First-principles data

Q: What does r2SCAN+rVV10 with HSE06 band edges give for rhombohedral CaMgC$_{2}$O$_{6}$(10-14) covered by hexagonal AlN(10-10)?
A: The valence offset (film less substrate) is 2.01 eV and the conduction offset (film less substrate) is 0.46 eV.

Q: What does r2SCAN+rVV10 with HSE06 band edges give for trigonal HfS$_{2}$(0001) covered by hexagonal CdBr$_{2}$(0001) [4H polytype]?
A: The valence offset (film less substrate) is -1.08 eV and the conduction offset (film less substrate) is 0.96 eV.

Q: What does r2SCAN+rVV10 with HSE06 band edges give for trigonal Sm$_{2}$O$_{2}$S(01-11) covered by trigonal BaMg$_{2}$Sb$_{2}$(10-11) (remark: 4f levels left out)?
A: The valence offset (film less substrate) is 2.21 eV and the conduction offset (film less substrate) is -0.556 eV.

Q: What does r2SCAN+rVV10 with HSE06 band edges give for cubic PbSe(100) covered by tetragonal SnO(001)?
A: The valence offset (film less substrate) is 0.0286 eV.

Q: What does r2SCAN+rVV10 with HSE06 band edges give for orthorhombic LaYO$_{3}$(100) covered by monoclinic XeF$_{4}$(10-2)?
A: The valence offset (film less substrate) is -1.74 eV and the conduction offset (film less substrate) is -3.45 eV.

Q: What does r2SCAN+rVV10 with HSE06 band edges give for monoclinic BiVO$_{4}$(010) covered by orthorhombic InPO$_{4}$(011)?
A: The valence offset (film less substrate) is -1.00 eV and the conduction offset (film less substrate) is 0.387 eV.

Q: What does r2SCAN+rVV10 with HSE06 band edges give for P21/m ZrS3(001) on P-3m1 CaMg2As2(0001)?
A: The valence offset (film less substrate) is -1.61 eV and the conduction offset (film less substrate) is -1.49 eV.

Task: estimate the r2SCAN+rVV10 with HSE06 band edges result for I4/mcm Ba3SiO5(112) on Fd-3m MgSc2S4(110).
Answer: valence offset (film less substrate) 0.02 eV and conduction offset (film less substrate) 2.36 eV

Task: estimate the r2SCAN+rVV10 with HSE06 band edges result for P63/mmc BN(0001) on Pnnm RuP2(010).
Answer: valence offset (film less substrate) -0.91 eV and conduction offset (film less substrate) 3.56 eV

Q: What does r2SCAN+rVV10 with HSE06 band edges give for cubic PbS(110) covered by tetragonal CuAlS$_{2}$(110)?
A: The valence offset (film less substrate) is -0.41 eV.

Q: What does r2SCAN+rVV10 with HSE06 band edges give for orthorhombic InS(010) covered by InSe(0001) (P6$_{3}$/mmc), coincidence cell 2?
A: The valence offset (film less substrate) is 1.10 eV and the conduction offset (film less substrate) is 0.336 eV.

Q: What does r2SCAN+rVV10 with HSE06 band edges give for cubic LiCl(100) covered by orthorhombic BaTiO$_{3}$(100)?
A: The valence offset (film less substrate) is -0.36 eV and the conduction offset (film less substrate) is -4.74 eV.

Task: estimate the r2SCAN+rVV10 with HSE06 band edges result for monoclinic MnPS$_{3}$(001) covered by orthorhombic MgB$_{4}$(001).
Answer: valence offset (film less substrate) 2.00 eV and conduction offset (film less substrate) -0.315 eV

Q: What does r2SCAN+rVV10 with HSE06 band edges give for R-3m Ba3Nb2O8(01-12) on P4/nmm ThOTe(001)?
A: The valence offset (film less substrate) is -3.33 eV and the conduction offset (film less substrate) is 2.32 eV.

Task: estimate the r2SCAN+rVV10 with HSE06 band edges result for rhombohedral AlF$_{3}$(10-14) covered by cubic SiC$_{2}$N$_{4}$(110), coincidence cell 2.
Answer: valence offset (film less substrate) 4.81 eV and conduction offset (film less substrate) -0.372 eV

Q: What does r2SCAN+rVV10 with HSE06 band edges give for orthorhombic SiS$_{2}$(110) covered by cubic Si(100)?
A: The valence offset (film less substrate) is 1.75 eV and the conduction offset (film less substrate) is -1.01 eV.